Computed values

r²SCAN run on Ge4 U5 [P6_3/mcm, no. 193], (10-10) surface plane (remark: on (10−10), next to U) finished: ΔE‡_diss(CH4*, r²SCAN) = 0.85 eV, CH4 dissociation barrier starting from the gas-phase molecule at the r2SCAN level = 0.67 eV, adsorption energy ΔE_ads of CH4 dissociated into neighboring fragments, calculated with r2SCAN = -0.07 eV, TS energy for CH4 bond scission calculated with the r2SCAN meta-GGA = 0.67 eV